Calculated properties

La2MoO6 [I-42m] | r2SCAN shifted to the HSE06 gap | refractive index at long wavelengths: 1.99 | electronic permittivity: 3.96 | refractive index at 589 nm: 2.03 | birefringence at long wavelengths: 0.029 | birefringence at 589 nm: 0.032 | Abbe number: 32
AgCd [Pm-3m], (110) surface, 9.4 Å film | DFT (LDA) (remark: doubtful) | density of states within about 0.2 eV of the Fermi level: 0.308 states/eV per atom
DyMoO4Br [P-1] | DFT-r2SCAN | lattice thermal conductivity along a at 300 K by the Boltzmann equation in r2SCAN: 0.90 W/(m K) | lattice thermal conductivity along b at 300 K by the Boltzmann equation in r2SCAN: 0.86 W/(m K) | lattice thermal conductivity along c at 300 K by the Boltzmann equation in r2SCAN: 0.90 W/(m K) | free path beyond which half of the heat is carried at 300 K by the Boltzmann equation in r2SCAN: 3.6 nm | mean lattice thermal conductivity with one isotope of each element at 300 K by the Boltzmann equation in r2SCAN: 0.94 W/(m K) | share of the heat-carrying phonons' scattering that is by four-phonon collisions at 300 K by the Boltzmann equation in r2SCAN: 34.1 %
TiVPd2Si4 [P4/mmm] | PET-MAD-S 1.6 (machine-learned potential) | lowest optical phonon at the zone centre (negative if imaginary): 92.78 cm⁻¹
Sc-Ir-Sn compound Sc11Ir4Sn9 [Cmmm] | DFT-r2SCAN | formation energy: -0.77 eV per atom
Mn3V3O8 [C2/m] | DFT-r2SCAN | largest atomic moment: 3.89 μB | magnetisation: 0.31 T | lead of parallel spins over the best other order: -44 meV per magnetic atom
marcasite-type FeSe2 [Pnnm], N on Se's site | r2SCAN with HSE06 band edges (remark: further charges may be stable) | zero phonon line (hole capture at charge -1): 0.94 eV | relaxation energy (hole capture at charge -1): 0.26 eV | mean phonon energy (hole capture at charge -1): 22 meV | lower bound on the Huang Rhys factor (hole capture at charge -1): 11.7 | classical barrier to nonradiative capture (hole capture at charge -1): 0.44 eV | emission peak if radiative (hole capture at charge -1): 0.68 eV
La2AgInSe5 [Cmc21] | DFT-HSE06 | calculated band gap: 1.63 eV
rubidium pentafluoroantimonate (Rb2SbF5) [Cmcm] | DFT-HSE06 (remark: without LO-TO splitting) | highest zone-center phonon frequency: 546 cm⁻¹
Hf-Ta-Ga compound HfTaGa [Fmmm] | DFT-r2SCAN | colour CIELAB (L*): 75 | colour CIELAB (a*): 2 | colour CIELAB (b*): 1 | colour CIELAB (C*): 2
monoclinic Ba2CuSi2O7 | r2SCAN and HSE06 (remark: has imaginary modes) | static dielectric constant: 9.9
Zr3As [P42/n] | DFT-r2SCAN | shear modulus: 62.8 GPa | Young's modulus: 161 GPa | Poisson ratio: 0.28 | density: 6.97 g/cm³ | hydrostatic bulk modulus: 124 GPa | universal anisotropy index: 0.01
NbPdTe5 (niobium palladium telluride) [Pnma] | r2SCAN+rVV10 | formation energy: -0.41 eV per atom
Tl2MgCdBr6 (thallium magnesium cadmium bromide) [R-3] | r2SCAN + SOC | valence spin splitting: 0.00 meV | valence spin splitting coefficient α: 0.00 eV Å | conduction spin splitting: 0.00 meV | conduction spin splitting coefficient α: 0.00 eV Å
Ta2N [P-3m1], (01-11) surface | DFT-r2SCAN | work function: 3.76 eV
LaOSe [Cmce], temp. 300 K | DFT-r2SCAN | lattice thermal conductivity within one 100 nm grain (a): 1.1 W/(m K) | lattice thermal conductivity within one 100 nm grain (b): 2.9 W/(m K) | lattice thermal conductivity within one 100 nm grain (c): 2.8 W/(m K)
Ca2AgO6I [R3], under uniaxial strain of +1.5% in the [1-100] direction | DFT-r2SCAN (remark: doubtful: this method may have relaxed the cell to another structure than the given one) | lowest optical phonon at the zone centre (negative if imaginary): 35.49 cm⁻¹ | mean electronic relative permittivity: 3.763
SrZn2Ge2 (strontium zinc germanide) [P-3m1] | DFT-r2SCAN | density: 5.324 g/cm³ | mean distance to the nearest neighbour: 2.638 Å | lattice constant a: 4.152 Å | lattice constant c: 7.599 Å | mean distance from the Zn site to its 4 nearest neighbours: 2.541 Å
Li5Ni3Ti2O10 (lithium nickel titanium oxide) [P-1] | r2SCAN+U | energy above hull: 18 meV/atom | density: 4.40 g/cm³
Ag2NiRhO4 (silver nickel rhodium oxide) [P2/m] | r2SCAN+U | elastic constant (C11): 208 GPa | elastic constant (C12): 82.9 GPa | elastic constant (C13): 103 GPa | elastic constant (C22): 214 GPa | elastic constant (C23): 103 GPa | elastic constant (C33): 360 GPa
Y-Cu-In compound Y3CuIn5 [P-62m] | DFT-r2SCAN | shear modulus: 34.8 GPa | Young's modulus: 89.5 GPa | Poisson ratio: 0.29 | density: 6.97 g/cm³ | hydrostatic bulk modulus: 69.6 GPa | universal anisotropy index: 0.88
niobium nitride (NbN) [Fm-3m] | DFT-r2SCAN | permittivity at 633 nm (ε1): -24 | permittivity at 633 nm (ε2): 6.8
GaAl3O6 (gallium aluminum oxide) [R-3], substitutional F impurity at the O site, 18f (0.0, 0.31, 0.13), growth conditions giving the lowest defect formation energy | r2SCAN with HSE06 band edges (remark: further charges may be stable) | formation energy with Fermi level in mid gap: 0.49 eV
W-Rh compound W4Rh [R-3m] | DFT-r2SCAN | resistivity times mean free path, ρλ (along c): 6.971 10⁻¹⁶ Ω m²